[TM] nisbite (nickel diantimonide): density of states within about 0.2 eV of the Fermi level = 0.409 states/eV per atom
[MS2] HfCo3B (Pm-3m): density of states within about 0.2 eV of the Fermi level = 0.323 states/eV per atom
[r2SCAN+SOC] Mg2La2Pd (I4/mmm) (remark: doubtful): density of states within about 0.2 eV of the Fermi level = 0.743 states/eV per atom
[LDA] V (Pm-3n): density of states within about 0.2 eV of the Fermi level = 1.413 states/eV per atom
[GGA-PBEsol] MgYCu2 (Fm-3m): density of states within about 0.2 eV of the Fermi level = 0.811 states/eV per atom, mean Fermi velocity = 4.546 10⁵ m/s, shear modulus (Hill average) = 24.14 GPa, Young's modulus (Hill average) = 65.59 GPa, elastic constant C11 = 109.9 GPa, elastic constant C12 = 61.13 GPa
[HSE] HfZrSn(001) (Pnma), film thickness 13.6 Å: density of states within about 0.2 eV of the Fermi level = 0.644 states/eV per atom
[GGA-PBEsol] PbHg4S5 (I4/mmm), in the PbCd4S5 lattice: density of states within about 0.2 eV of the Fermi level = 0.311 states/eV per atom
[HSE] TiNb3Co2Si4 (C2): density of states within about 0.2 eV of the Fermi level = 0.510 states/eV per atom
[GGA-PBEsol] KTlSi (P-6m2): density of states within about 0.2 eV of the Fermi level = 0.116 states/eV per atom, shear modulus (Hill average) = 15.99 GPa, Young's modulus (Hill average) = 39.71 GPa, elastic constant C11 = 80.76 GPa, elastic constant C12 = 29.14 GPa, elastic constant C13 = 3.68 GPa
[HSE] Al2TeS (R3m), in the Ga2TeS lattice: density of states within about 0.2 eV of the Fermi level = 0.160 states/eV per atom, mean Fermi velocity = 6.589 10⁵ m/s
[LDA] Hf2CoPdGe2 (P3m1): density of states within about 0.2 eV of the Fermi level = 0.480 states/eV per atom
[LDA] MgIrRhAl (F-43m), (001)-plane biaxial strain: +1%: density of states within about 0.2 eV of the Fermi level = 0.262 states/eV per atom, mean Fermi velocity = 9.399 10⁵ m/s, energy relative to the unstrained cell = 3.018 meV/atom, mean in-plane stress, positive in tension = 3.578 GPa
[BEEF-vdW] Sr2Ag2PSb (P-6m2): density of states within about 0.2 eV of the Fermi level = 0.040 states/eV per atom
[HSE] PtNi4Cu4 (I4/mmm), (100) surface, 3.8 Å film: density of states within about 0.2 eV of the Fermi level = 0.246 states/eV per atom, largest spin moment on one atom = 1.043 μB
[HSE] Pd2InPb3 (Fmm2): density of states within about 0.2 eV of the Fermi level = 0.339 states/eV per atom, shear modulus (Hill average) = 22.82 GPa, Young's modulus (Hill average) = 62.05 GPa, Poisson's ratio (Hill average) = 0.359, longitudinal speed of sound in a polycrystal = 2.997 km/s, transverse speed of sound in a polycrystal = 1.404 km/s
[HSE] Mo5Ag(100) (P2/m), film thickness 8.0 Å: density of states within about 0.2 eV of the Fermi level = 0.513 states/eV per atom